| compound | space group | method | result |
|---|---|---|---|
| Mg$_{2}$OS | Pmmn, #59 | r2SCAN shifted to the HSE06 gap | refractive index at long wavelengths 2.04; electronic permittivity 4.17; refractive index at 589 nm 2.09; birefringence at long wavelengths 0.046; birefringence at 589 nm 0.052; Abbe number 29 |
| C$_{26}$H$_{32}$B$_{2}$N$_{2}$P$_{2}$ | P-1, #2 | r2SCAN+rVV10 shifted to the HSE06 gap | refractive index at long wavelengths 1.76; electronic permittivity 3.09; refractive index at 589 nm 1.80; birefringence at long wavelengths 0.246; birefringence at 589 nm 0.274; Abbe number 26 |
| KPb$_{2}$SbCl$_{8}$ | P2/m, #10 | r2SCAN shifted to the HSE06 gap + SOC | refractive index at long wavelengths 2.04; electronic permittivity 4.18; refractive index at 589 nm 2.17; birefringence at long wavelengths 0.058; birefringence at 589 nm 0.072; Abbe number 9.6 |
| Li3NbO4 | I4/mmm | r2SCAN shifted to the HSE06 gap | refractive index at long wavelengths 2.09; electronic permittivity 4.36; refractive index at 589 nm 2.15; birefringence at long wavelengths 0.215; birefringence at 589 nm 0.232; onset of direct absorption at 1 per μm 4.43 eV |
| Cs$_{5}$BiMo$_{4}$O$_{16}$ | C2/c, #15 | r2SCAN shifted to the HSE06 gap | refractive index at long wavelengths 1.88; electronic permittivity 3.53; refractive index at 589 nm 1.92; birefringence at long wavelengths 0.013; birefringence at 589 nm 0.013; Abbe number 30 |
| KAs$_{2}$Se$_{4}$ | P-1, #2 | r2SCAN+rVV10 shifted to the HSE06 gap | refractive index at long wavelengths 3.10; electronic permittivity 9.64; refractive index at 589 nm 3.91; birefringence at long wavelengths 0.740; birefringence at 589 nm 1.578; onset of direct absorption at 1 per μm 2.16 eV |
| Li$_{3}$PaO$_{4}$ | I4/mmm, #139 | r2SCAN shifted to the HSE06 gap + SOC | refractive index at long wavelengths 1.89; electronic permittivity 3.57; refractive index at 589 nm 1.92; birefringence at long wavelengths 0.078; birefringence at 589 nm 0.080; Abbe number 46 |
| In$_{2}$ZrBr$_{6}$ | P4/mnc, #128 | r2SCAN+rVV10 shifted to the HSE06 gap | refractive index at long wavelengths 2.24; electronic permittivity 5.04; refractive index at 589 nm 2.39; birefringence at long wavelengths 0.013; birefringence at 589 nm 0.006; Abbe number 10 |
| Na4PuMo4O16 | I41/a | r2SCAN shifted to the HSE06 gap | refractive index at long wavelengths 1.90; electronic permittivity 3.62; refractive index at 589 nm 1.95; birefringence at long wavelengths 0.009; birefringence at 589 nm 0.009; Abbe number 28 |
| AgPuO$_{3}$ | Pnma, #62 | r2SCAN shifted to the HSE06 gap | refractive index at long wavelengths 2.62; electronic permittivity 6.88; refractive index at 589 nm 3.29; birefringence at long wavelengths 0.021; birefringence at 589 nm 0.110; onset of direct absorption at 1 per μm 2.00 eV |
| Ca$_{2}$Bi$_{2}$Se$_{5}$ | P-3m1, #164 | r2SCAN+rVV10 shifted to the HSE06 gap | refractive index at long wavelengths 3.10; electronic permittivity 9.60; refractive index at 589 nm 3.73; birefringence at long wavelengths 0.152; birefringence at 589 nm 0.388; onset of direct absorption at 1 per μm 1.93 eV |
| K$_{2}$LiUSe$_{4}$ | P2/m, #10 | r2SCAN+rVV10 shifted to the HSE06 gap | refractive index at long wavelengths 2.37; electronic permittivity 5.60; refractive index at 589 nm 2.62; birefringence at long wavelengths 0.323; birefringence at 589 nm 0.437; onset of direct absorption at 1 per μm 1.90 eV |